First-principles data

LaIrAu in P-6m2
functional: DFT-PBEsol
E_f: -0.40 eV atom⁻¹

BaMg5Hg2 in Immm
functional: MACE-MPA-0 (machine-learned potential)
E_f: -0.24 eV atom⁻¹

InNbO4 in P2/c
functional: SevenNet-l3i5+D3(BJ) (machine-learned potential)
E_f: -2.21 eV atom⁻¹

PtSSe in R-3m
functional: MS1
remark: doubtful: it includes the strain energy of another functional's geometry
E_f: -0.36 eV atom⁻¹

LiHgPb2 in Cmmm
functional: DFT-r2SCAN
E_f: -0.18 eV atom⁻¹

Ta3Te2 in I4/mmm
functional: DFT-r2SCAN
E_f: -0.28 eV atom⁻¹

Li2Ga2Se3S in C2
functional: DFT-PBEsol
E_f: -0.92 eV atom⁻¹

V2GeC in P6_3/mmc
functional: PBE+D3
E_f: -0.54 eV atom⁻¹

C20H26Cl6N6O4Pu in P-1
functional: r2SCAN+rVV10
E_f: -0.43 eV atom⁻¹

SnSi5 in P2/m
functional: DFT-r2SCAN
E_f: 0.05 eV atom⁻¹

SrAg2TeSe in P3m1
functional: r2SCAN+rVV10
E_f: -0.92 eV atom⁻¹

Ni4Pt5 in I4/mmm
functional: DFT-r2SCAN
E_f: -0.08 eV atom⁻¹

Na2HfSnS4 in P2/m
functional: DFT-r2SCAN
E_f: -1.35 eV atom⁻¹

Fr2RbCeCl6 in Fm-3m
functional: r2SCAN+U
E_f: -2.42 eV atom⁻¹

KFe3Cl8 in C2/m
functional: r2SCAN+U+rVV10
E_f: -1.27 eV atom⁻¹

Y3Ir7Si4 in C2/m
functional: DFT-r2SCAN
E_f: -1.03 eV atom⁻¹

InAl2Cl8 in C2/m
functional: r2SCAN+rVV10
E_f: -1.61 eV atom⁻¹

CoRu2Cu in P4/mmm
functional: DFT-PBEsol
E_f: 0.26 eV atom⁻¹

GaAl in C2/m
functional: DFT-r2SCAN
E_f: 0.09 eV atom⁻¹

Li2Mg2PdPtSn2 in P-4m2
functional: DFT-r2SCAN
E_f: -0.65 eV atom⁻¹

Li2Mg2AsP in P-4m2, 1/1 SL
functional: rSCAN
E_f: -0.90 eV atom⁻¹

Ba2Cu2As3 in Cmcm
functional: r2SCAN+rVV10
E_f: -0.76 eV atom⁻¹

Zr6AgC4 in Cmcm
functional: DFT-r2SCAN
E_f: -0.78 eV atom⁻¹

ZnNiSi2O6 in C2/c
functional: r2SCAN+U
E_f: -2.46 eV atom⁻¹